Computed values

Task: estimate the r²SCAN result for Ti8GeSi7 (P-1).
Answer: average net Bader charge per Ti atom 1.26 e, average net Bader charge per Ge atom -1.29 e and average net Bader charge per Si atom -1.25 e

Q: What does r2SCAN+rVV10 give for RbEuCl3 (Pnma)?
A: The average net Bader charge per Rb atom is 0.87 e, the average net Bader charge per Eu atom is 1.58 e and the average net Bader charge per Cl atom is -0.82 e.

Task: estimate the r²SCAN result for Hf6Ni2S (C2/m).
Answer: average net Bader charge per Hf atom 0.94 e, average net Bader charge per Ni atom -1.98 e and average net Bader charge per S atom -1.71 e

Q: What does r²SCAN give for Rh7SnBi2Te2 (C2/m)?
A: The average net Bader charge per Rh atom is -0.31 e, the average net Bader charge per Sn atom is 0.93 e, the average net Bader charge per Bi atom is 0.45 e and the average net Bader charge per Te atom is 0.15 e.

Q: What does r²SCAN give for CeCrB4 (Pbam)?
A: The average net Bader charge per Ce atom is 1.55 e, the average net Bader charge per Cr atom is 0.89 e and the average net Bader charge per B atom is -0.61 e.

Task: estimate the r²SCAN result for La2Sc (P-62m).
Answer: average net Bader charge per La atom 0.07 e and average net Bader charge per Sc atom -0.14 e

Task: estimate the r²SCAN result for MgPd3Ga (Cmcm).
Answer: average net Bader charge per Mg atom 1.61 e, average net Bader charge per Pd atom -0.69 e and average net Bader charge per Ga atom 0.45 e

Q: What does r2SCAN+rVV10 give for KSrP (Pnma)?
A: The average net Bader charge per K atom is 0.72 e, the average net Bader charge per Sr atom is 1.36 e and the average net Bader charge per P atom is -2.08 e.

Task: estimate the r2SCAN+rVV10 result for C16H14CaO8 (C2/c).
Answer: average net Bader charge per Ca atom 1.67 e, average net Bader charge per H atom 0.24 e, average net Bader charge per C atom 0.32 e and average net Bader charge per O atom -1.27 e

Q: What does r²SCAN give for Y2AgGa2 (C2/m)?
A: The average net Bader charge per Y atom is 1.62 e, the average net Bader charge per Ag atom is -1.02 e and the average net Bader charge per Ga atom is -1.12 e.

Q: What does r²SCAN give for La2RhPt3As4 (P-4m2)?
A: The average net Bader charge per La atom is 1.66 e, the average net Bader charge per Rh atom is -0.42 e, the average net Bader charge per Pt atom is -0.80 e and the average net Bader charge per As atom is -0.12 e.

Q: What does r2SCAN+rVV10 give for CH4LaNaO7P2 (P21/c)?
A: The average net Bader charge per Na atom is 0.90 e, the average net Bader charge per La atom is 2.31 e, the average net Bader charge per H atom is 0.35 e, the average net Bader charge per C atom is -1.38 e, the average net Bader charge per P atom is 3.68 e and the average net Bader charge per O atom is -1.51 e.

Task: estimate the r2SCAN+U result for Ca4Mn3SbO12 (P-1).
Answer: average net Bader charge per Ca atom 1.60 e, average net Bader charge per Mn atom 1.96 e, average net Bader charge per Sb atom 3.07 e and average net Bader charge per O atom -1.28 e

Q: What does r²SCAN give for LaScMn2Si2C (Cm)?
A: The average net Bader charge per La atom is 1.47 e, the average net Bader charge per Sc atom is 1.64 e, the average net Bader charge per Mn atom is 0.40 e, the average net Bader charge per Si atom is -1.10 e and the average net Bader charge per C atom is -1.72 e.

Q: What does r2SCAN+rVV10 give for Y6CoCl10 (P-1)?
A: The average net Bader charge per Y atom is 1.79 e, the average net Bader charge per Co atom is -2.78 e and the average net Bader charge per Cl atom is -0.80 e.

Task: estimate the r²SCAN result for CoIrSi (Pnma).
Answer: average net Bader charge per Co atom 0.24 e, average net Bader charge per Ir atom -1.44 e and average net Bader charge per Si atom 1.20 e

Q: What does r2SCAN+rVV10 give for Rb2U3Po6 (C2/m)?
A: The average net Bader charge per Rb atom is 0.78 e, the average net Bader charge per U atom is 1.64 e and the average net Bader charge per Po atom is -1.08 e.

Task: estimate the r2SCAN+U+rVV10 result for K3Fe2Cl8 (P-1).
Answer: average net Bader charge per K atom 0.88 e, average net Bader charge per Fe atom 1.49 e and average net Bader charge per Cl atom -0.70 e

Q: What does r²SCAN give for Ba3PtIn3Sn2 (P-62m)?
A: The average net Bader charge per Ba atom is 1.19 e, the average net Bader charge per Pt atom is -1.32 e, the average net Bader charge per In atom is -0.01 e and the average net Bader charge per Sn atom is -1.10 e.

Q: What does r2SCAN+U+rVV10 give for FeCl6 (P-1)?
A: The average net Bader charge per Fe atom is 1.68 e and the average net Bader charge per Cl atom is -0.28 e.

Q: What does r2SCAN+rVV10 give for NaAgSnSe3 (P21/m)?
A: The average net Bader charge per Na atom is 0.85 e, the average net Bader charge per Ag atom is 0.32 e, the average net Bader charge per Sn atom is 1.36 e and the average net Bader charge per Se atom is -0.84 e.

Task: estimate the r2SCAN+U result for YPu2F8 (C2/m).
Answer: average net Bader charge per Y atom 2.42 e, average net Bader charge per Pu atom 2.05 e and average net Bader charge per F atom -0.81 e

Q: What does r²SCAN give for Y2Pt2Cu (Immm)?
A: The average net Bader charge per Y atom is 1.72 e, the average net Bader charge per Pt atom is -1.61 e and the average net Bader charge per Cu atom is -0.22 e.

Q: What does r²SCAN give for BaZnGe (P63/mmc)?
A: The average net Bader charge per Ba atom is 1.26 e, the average net Bader charge per Zn atom is -0.11 e and the average net Bader charge per Ge atom is -1.16 e.